Simulation summary

[PBEsol] MgO: MgO with 2 B and 1 H added, and 2 Mg removed, in charge state +1, structure f6eee2: E_rel (start = 0) = -0.33 eV